{"compound": "CoSc7Cl12", "space_group": "R-3, no. 148", "method": "r2SCAN+rVV10", "unit cell volume (hexagonal axes) [Å³]": 1361, "number of atoms in the cell": 60}
{"compound": "Ac2SeSBr2", "space_group": "P-4m2, no. 115", "method": "PBEsol+SOC", "unit cell volume (Z = 1) [Å³]": 190.9, "volume per atom [Å³]": 31.81}
{"compound": "rock-salt praseodymium arsenide", "method": "r2SCANh", "unit cell volume (8 atoms) [Å³]": 226.2}
{"compound": "Zn4SSe2Te", "space_group": "Pmm2, no. 25", "method": "WC", "unit cell volume [Å³]": 187.4, "number of formula units Z": 1}
{"compound": "Cs2Cu2Cd2Se3S", "space_group": "Cm, no. 8", "method": "DFT (PBEsol)", "unit cell volume [Å³]": 557.8, "number of atoms in the cell": 20, "volume per atom [Å³]": 27.89}
{"compound": "SrAlF6", "space_group": "Fm-3m, no. 225", "method": "OFR2", "unit cell volume (32 atoms) [Å³]": 589.6}
{"compound": "Tl3SbS4", "space_group": "I-43m, no. 217", "method": "PET-MAD-S 1.6 (machine-learned potential)", "unit cell volume (Z = 2) [Å³]": 466.0}
{"compound": "wurtzite cadmium oxide", "space_group": "P63mc, no. 186", "method": "DFT (PBEsol)", "unit cell volume [Å³]": 65.17, "number of atoms in the cell": 4}
{"compound": "HfTaMoC3", "space_group": "P3m1, no. 156", "method": "MACE-MPA-0 (machine-learned potential)", "unit cell volume (6 atoms) [Å³]": 67.88, "volume per atom [Å³]": 11.31}
{"compound": "CuSb2GaTe5", "space_group": "P3m1, no. 156", "method": "rVV10", "unit cell volume (9 atoms) [Å³]": 264.3, "volume per atom [Å³]": 29.37}
{"compound": "Zn5HgSe6", "space_group": "P1, no. 1", "method": "PET-OMat-S+D3(BJ) (machine-learned potential)", "unit cell volume (12 atoms) [Å³]": 255.0}
{"compound": "L21 NbCo2Al", "method": "DFT (PBEsol)", "unit cell volume (Z = 4) [Å³]": 204.9}